| Compound | Method | Remark | Electron barrier [eV] | Hole barrier [eV] | observed |
|---|---|---|---|---|---|
| NbAu$_{2}$/AlN(10$\bar{1}$0) | r2SCAN with HSE06 band edges | this method failed its lab check | 2.93 | 2.68 | - |
| CoSi(111) on a BaAu$_{2}$O$_{4}$(100) substrate | r2SCAN+rVV10 with HSE06 band edges | this method failed a lab check: a barrier's change between two metals on one substrate | 1.96 | 1.04 | - |
| VN(100) on a BaZrO$_{3}$(100) substrate | r2SCAN+rVV10 with HSE06 band edges | this method failed a lab check: a barrier's change between two metals on one substrate | 0.943 | 3.74 | - |
| Fm-3m NiSi2(111) on Fd-3m Si(111) | r2SCAN+rVV10 with HSE06 band edges | this method failed a lab check: a barrier's change between two metals on one substrate | 0.58 | 0.53 | NiSi2 on Si: Schottky barrier for electrons = 0.66 eV (single crystal, film, (111) face, n-type, epitaxial mixed A+B orientation, I-V), Schottky barrier for holes = 0.47 eV (film, (111) face, epitaxial type A, 7-fold interface) |